Simulation summary

Hf3Se5S (No. 157) by r²SCAN+D3(BJ) -> cell volume 221.9 Å³, number of formula units Z 1